Simulation summary

formula	symmetry	method	ρλ product along the least favorable axis [×10⁻¹⁶ Ω m²]
MgPd3Au3 intermetallic	P63/m, #176	DFT (r2SCAN)	20.5